Within r²SCAN, chalcopyrite cadmium silicon arsenide is found to have a volume of the conventional unit cell (Z = 4) of 383.1 Å³. Within r²SCAN, KHf10O2N9 (P-3m1) is found to have a volume of the unit cell of 263.8 Å³ and a number of atoms in the cell of 22.